Computed values

AlAs (F-43m), S migration by the interstitial mechanism, zinc-blende, charge -2; hybrid DFT (HSE06); 3D migration energy barrier E_m: 1.43 eV
V6Mo2Mn (C2/m), (010) surface, 4.3 Å film; r2SCAN+rVV10; work function Φ: 4.79 eV
Cu2Ba2S3 (No. 12); r2SCAN+rVV10; modulus of rigidity (G): 18.0 GPa; modulus of elasticity: 48.2 GPa; Poisson's ratio (μ): 0.34; density: 4.65 g/cm³; bulk modulus (K): 48.7 GPa; universal anisotropy index A^U: 4.1
AlN (aluminum nitride), N(i)–O(N) pair; hybrid DFT (HSE06) (remark: O_N–N_i(+3) is lower with its parts further apart; the host may rearrange around O_N–N_i(+3)); defect magnetic moment μ in the q = +3 state: 1 Bohr magnetons